tetragonal KAg2PS4 (space group I-42m); PBE; unit cell volume (Z = 2): 374.9 Å³; volume per atom: 23.43 Å³
cubic NiSi (space group F-43m); GFN1-xTB (tight binding); volume of the conventional unit cell: 144.3 Å³; number of atoms in the cell: 8
tetragonal MgGeSi2P4 (space group I-4); PBE; cell volume V: 335.6 Å³; number of atoms in the cell: 16
Fr2PaBr6 (space group Fm-3m); r²SCAN+rVV10; conventional cell volume: 1379 Å³; number of formula units Z: 4
tetragonal LaN2 (space group P42/mnm); PBE; cell volume V (6 atoms): 94.32 Å³
rhombohedral CrPu(BO3)2 (space group R-3); r²SCAN+U; cell volume V (hexagonal axes): 323.1 Å³; number of atoms in the cell: 30
CuTa2Sb3 (space group P-4m2); r2SCAN; unit-cell volume (6 atoms): 118.1 Å³
orthorhombic YZn4In (space group Cmmm); PBEsol; conventional cell volume (12 atoms): 214.5 Å³; volume per atom: 17.88 Å³